DFT results

## SrCu$_2$O$_4$ [I4$_1$/a], oxygen-site fluorine
r2SCAN with HSE06 band edges results
no. of unpaired e⁻ (charge +1): 0.00
no. of unpaired e⁻ (charge 0): 1

## Rb$_2$NaAl$_6$F$_{21}$ [C2], fluorine interstitial
r2SCAN with HSE06 band edges results
remark: By its imaginary polar vibration the perfect crystal would distort at 0 K, and these numbers are for the undistorted form
no. of unpaired e⁻ (charge +1): 0.00
no. of unpaired e⁻ (charge 0): 1
no. of unpaired e⁻ (charge -1): 0.00

## Sr$_2$GaTaO$_6$ [I4/m], strontium-site vacancy
r2SCAN with HSE06 band edges results
remark: further charges may be stable
no. of unpaired e⁻ (charge +2): 0.00
no. of unpaired e⁻ (charge -1): 1
no. of unpaired e⁻ (charge -2): 0.00

## Ba$_6$SrZr(BO$_3$)$_6$ [R$\bar{3}$], oxygen-site nitrogen, site 18f at 0.04 0.15 0.38
r2SCAN with HSE06 band edges results
no. of unpaired e⁻ (charge +1): 0.00
no. of unpaired e⁻ (charge 0): 1
no. of unpaired e⁻ (charge -1): 0.00